Computed values

[r2SCAN meta-GGA] luzonite Ga3AlAs4 in P-43m, at a temperature of 600 K: heat-carrier mean free path (median) = 120 nm, median vg (heat carriers) = 2.5 km s⁻¹, median τph (heat carriers) = 36 ps
[r²SCAN+rVV10] monoclinic NaAcI4 (sodium actinium iodide) in C2/m: E above hull = 89 meV/atom, cohesive energy per atom = 3.43 eV atom⁻¹, mass density = 4.75 g cm⁻³, spin-orbit-corrected formation energy per atom = -1.615 eV atom⁻¹